| formula | symmetry | theory | result |
|---|---|---|---|
| MgCr6Ge6 (magnesium chromium germanide) | #38 | DFT (r2SCAN) | average Bader charge of Mg 1.64 e; average Bader charge of Cr 0.51 e; average Bader charge of Ge -0.79 e |
| Sc3Te4 | R3m | r2SCAN+rVV10 | average Bader charge of Sc 1.61 e; average Bader charge of Te -1.21 e |
| SnBa2S3F2 | #62 | DFT (r2SCAN) | average Bader charge of Ba 1.63 e; average Bader charge of Sn 1.59 e; average Bader charge of S -1.05 e; average Bader charge of F -0.86 e |
| Sc-Ni-Sn compound ScNi9Sn2 | #123 | DFT (r2SCAN) | average Bader charge of Sc 1.51 e; average Bader charge of Ni -0.29 e; average Bader charge of Sn 0.57 e |
| Sr-Mg-Ir compound SrMg9Ir2 | #141 | DFT (r2SCAN) | average Bader charge of Sr 1.33 e; average Bader charge of Mg 1.08 e; average Bader charge of Ir -5.55 e |
| NiVSe4 (nickel vanadium selenide) | #10 | r2SCAN+rVV10 | average Bader charge of Ni 0.53 e; average Bader charge of V 1.41 e; average Bader charge of Se -0.48 e |
| La4ZnSn8 | Pmm2 | DFT (r2SCAN) | average Bader charge of La 1.41 e; average Bader charge of Zn -0.22 e; average Bader charge of Sn -0.68 e |
| silver difluoride | #140 | DFT (r2SCAN) | average Bader charge of Ag 1.23 e; average Bader charge of F -0.62 e |
| InZr4SiC2 | #187 | DFT (r2SCAN) | average Bader charge of Zr 1.64 e; average Bader charge of In -0.96 e; average Bader charge of Si -1.21 e; average Bader charge of C -2.19 e |
| Rb4PdO4 (rubidium palladium oxide) | #12 | DFT (r2SCAN) | average Bader charge of Rb 0.82 e; average Bader charge of Pd 1.09 e; average Bader charge of O -1.10 e |
| FeCo7Ir2 | P-1 | DFT (r2SCAN) | average Bader charge of Fe 0.44 e; average Bader charge of Co 0.17 e; average Bader charge of Ir -0.82 e |
| Sn2Ba6NF | #225 | r2SCAN+rVV10 | average Bader charge of Ba 1.18 e; average Bader charge of Sn -2.17 e; average Bader charge of N -1.86 e; average Bader charge of F -0.90 e |
| Y-Fe-Al compound Y2Fe2Al | #127 | DFT (r2SCAN) | average Bader charge of Y 1.44 e; average Bader charge of Fe -1.18 e; average Bader charge of Al -0.52 e |
| Ca-Ni-Zn compound Ca2NiZn2 | #12 | DFT (r2SCAN) | average Bader charge of Ca 1.32 e; average Bader charge of Ni -1.03 e; average Bader charge of Zn -0.80 e |
| Ca3Pt2Zn2As4 (calcium platinum zinc arsenide) | #164 | DFT (r2SCAN) | average Bader charge of Ca 1.47 e; average Bader charge of Pt -1.00 e; average Bader charge of Zn 0.56 e; average Bader charge of As -0.88 e |
| C12H25Cl3CuN4 | #146 | r2SCAN+rVV10 | average Bader charge of N -1.05 e; average Bader charge of H 0.08 e; average Bader charge of Cu 1.02 e; average Bader charge of C 0.27 e; average Bader charge of Cl -0.71 e |
| Y-Ni-Pd compound Y2NiPd | #11 | DFT (r2SCAN) | average Bader charge of Y 1.56 e; average Bader charge of Ni -1.53 e; average Bader charge of Pd -1.60 e |
| C12H8Cl2CoN4 | #43 | r2SCAN+rVV10 | average Bader charge of Co 1.27 e; average Bader charge of C 0.36 e; average Bader charge of N -1.30 e; average Bader charge of H 0.12 e; average Bader charge of Cl -0.67 e |
| Sc2MnSi (scandium manganese silicide) | #38 | DFT (r2SCAN) | average Bader charge of Sc 1.41 e; average Bader charge of Mn -1.03 e; average Bader charge of Si -1.80 e |
| Ca2ZnOsO6 (calcium zinc osmium oxide) | #14 | DFT (r2SCAN) | average Bader charge of Ca 1.61 e; average Bader charge of Zn 1.41 e; average Bader charge of Os 2.51 e; average Bader charge of O -1.19 e |
| Nd-Rh-Zn compound NdRhZn | #62 | DFT (r2SCAN) | average Bader charge of Nd 1.42 e; average Bader charge of Rh -1.33 e; average Bader charge of Zn -0.08 e |
| Ti5AuIn4 | P4/mmm | DFT (r2SCAN) | average Bader charge of Ti 0.97 e; average Bader charge of Au -1.42 e; average Bader charge of In -0.86 e |
| RbHg2InCl8 | P-1 | r2SCAN+rVV10 | average Bader charge of Rb 0.88 e; average Bader charge of Hg 0.92 e; average Bader charge of In 1.73 e; average Bader charge of Cl -0.56 e |
| CaNiRuB2 (calcium nickel ruthenium boride) | #119 | DFT (r2SCAN) | average Bader charge of Ca 1.44 e; average Bader charge of Ni -0.10 e; average Bader charge of Ru -0.47 e; average Bader charge of B -0.43 e |